Simulation summary

| Compound | Space group | Method | Result |
|---|---|---|---|
| SrPt2AlSi | P4/nmm | DFT-r2SCAN | volume of the conventional unit cell (Z = 2) 189.7 Å³ |
| InCu₂Sr | No. 166 | DFT-r2SCAN | unit cell volume (hexagonal axes) 277.9 Å³; number of atoms in the cell 12 |
| W2ReN3 | P4/mmm | DFT-r2SCAN | unit cell volume 67.80 Å³; number of formula units Z 1 |
| Ni₇Fe₅ | No. 12 | DFT-r2SCAN | cell volume V (Z = 2) 266.4 Å³ |
| pyrochlore V₂Er₂O₇ | - | DFT-HSE06 | unit-cell volume 973.3 Å³; number of formula units Z 8 |
| AlCuY₂ | No. 225 | MS-PBEl | conventional cell volume (Z = 4) 366.9 Å³ |
| AlIn₃Sb₄ | No. 38 | DFT-HSE06 | volume of the unit cell (16 atoms) 536.5 Å³ |
| KNaSeS | No. 156 | MS2 | unit cell volume 114.6 Å³; number of formula units Z 1 |
| AlCuGeTe₄ | No. 82 | r2SCAN+rVV10 | unit cell volume 407.1 Å³; number of formula units Z 2; volume per atom 29.08 Å³ |
| B₇N₄P₃ | No. 119 | DFT-HSE06 | volume of the conventional unit cell (28 atoms) 224.9 Å³ |
| B₈O | No. 160 | DFT-r2SCAN | conventional cell volume (hexagonal axes) 600.2 Å³; number of formula units Z 9 |
| MgS | R3m | vdW-DF-cx | unit cell volume (hexagonal axes, 18 atoms) 420.8 Å³ |
| IrBaSb | No. 198 | DFT-r2SCAN | volume of the unit cell (12 atoms) 351.7 Å³ |
| PtSi₃ | No. 166 | DFT-r2SCAN | volume of the conventional unit cell (hexagonal axes, 96 atoms) 1686 Å³ |
| rock-salt SnSe | Fm-3m | TM | unit cell volume 211.4 Å³; number of formula units Z 4 |
| C₄H₁₂N₂O₁₃Sr₂ | No. 2 | r2SCAN+rVV10 | unit cell volume 693.0 Å³; number of formula units Z 2; volume per atom 10.50 Å³ |
| Ce2SrPbO6 | R3 | DFT-PBEsol | volume of the conventional unit cell (hexagonal axes) 483.3 Å³; number of atoms in the cell 30 |
| GaBeBO₄ | No. 146 | DFT-r2SCAN | unit cell volume (hexagonal axes) 1123 Å³; number of atoms in the cell 126 |
| SnZnK₂Te₄ | No. 121 | r2SCAN+rVV10 | volume of the conventional unit cell 521.0 Å³; number of atoms in the cell 16 |
| IrFe₂H | No. 164 | DFT-r2SCAN | volume of the conventional unit cell (Z = 1) 40.52 Å³; volume per atom 10.13 Å³ |
| CdPt₁₀SbSi₂ | No. 139 | PET-OMat-S (machine-learned potential) | unit-cell volume (Z = 2) 456.3 Å³ |
| InPdTi₂ | No. 123 | AM05 | unit cell volume 66.57 Å³; number of formula units Z 1; volume per atom 16.64 Å³ |
| Pt2AsP3 | P21 | DFT-PBEsol | unit cell volume (12 atoms) 191.8 Å³ |
| SnMgPAs | No. 9 | B3PW91 | conventional cell volume (16 atoms) 422.1 Å³ |
| MgSnTe₂ | No. 156 | r2SCAN+rVV10 | volume of the conventional unit cell 275.5 Å³; number of atoms in the cell 8 |
| magnesium metagermanate | No. 11 | rVV10 | unit-cell volume 124.3 Å³; number of atoms in the cell 10; volume per atom 12.43 Å³ |
| Ta₃Ti₃C₄N₂ | No. 99 | r2SCAN+SOC | unit-cell volume 125.6 Å³; number of formula units Z 1 |
| Ta4NbVN6 | P3 | BLYP | cell volume V 139.7 Å³; number of formula units Z 1 |
| TaHS₂ | No. 156 | r2SCAN+rVV10 | volume of the unit cell 60.24 Å³; number of atoms in the cell 4 |
| dicopper oxide | No. 63 | DFT-HSE06 | unit-cell volume 168.6 Å³; number of formula units Z 4; volume per atom 14.05 Å³ |
| SrCa2VCl8 | P2/m | r2SCAN+U+rVV10 | cell volume V (12 atoms) 319.6 Å³ |
| MoV₆ | No. 148 | BEEF-vdW | volume of the unit cell (hexagonal axes) 289.9 Å³; number of formula units Z 3; volume per atom 13.80 Å³ |